Calculated properties

Compound  Space group  System  Theory  Remark  Result  lab value
ZrZnGa2  #123  under an applied pressure of 1.5 GPa  HSE12s+SOC  -  lowest optical phonon at the zone centre (negative if imaginary) 132.4 cm⁻¹  -
Nd2Tc2O7  Fd-3m  -  r2SCAN meta-GGA  -  bulk over shear modulus 2.10; longitudinal sound speed 6.82 km/s; transverse sound speed 3.68 km/s; mean sound speed 4.11 km/s; Debye temperature 521 K; minimum lattice thermal conductivity 1.4 W/(m K)  -
UOSe  #129  -  r2SCAN meta-GGA  -  cohesive energy 6.30 eV/atom; density 10.22 g/cm³; formation energy with spin-orbit coupling -2.700 eV/atom  density = 10.4 g/cm³ (tetragonal)
Pb3STeSe  #63  -  HSE06 hybrid DFT  -  calculated band gap 0.67 eV  -
C11H9N3O4  #11  -  r2SCAN+rVV10  -  calculated least direct gap 2.84 eV  -
polar orthorhombic ZrO2  -  Si-on-O substitution (Si_{O}), 4a position with (x, y, z) = (0.13, 0.43, 0.36)  r2SCAN with HSE06 band edges  further charges may be stable  unpaired electrons (charge +4) 0.00; unpaired electrons (charge +2) 0.00; unpaired electrons (charge +1) 1; unpaired electrons (charge 0) 0.00; unpaired electrons (charge -2) 0.00  -
a-ZrO2-HfO2-SiO2 (32 mol% HfO2 and 26 mol% SiO2, balance ZrO2)  -  -  r2SCAN+rVV10  a learned potential made the glass; this method failed its lab check; its conductivities tend to be low  Allen-Feldman thermal conductivity (100 K) 0.383 W/(m K); Allen-Feldman thermal conductivity (150 K) 0.534 W/(m K); Allen-Feldman thermal conductivity (200 K) 0.644 W/(m K); Allen-Feldman thermal conductivity (250 K) 0.723 W/(m K); Allen-Feldman thermal conductivity (400 K) 0.856 W/(m K); Allen-Feldman thermal conductivity (500 K) 0.899 W/(m K)  -
Zn2AsBr  I-42d  temperature: 300  Boltzmann equation in PET-MAD, on a structure that the potential relaxed and DFT didn't  -  mean width of the phonons, as a share of their frequency, at 300 K by the Boltzmann equation in a learned potential 23.88 %  -